Computed values

| crystal | space group | method | cell volume per atom [A^3/atom] |
|---|---|---|---|
| YMg3Ni8 | R3m | r2SCAN | 13.4 |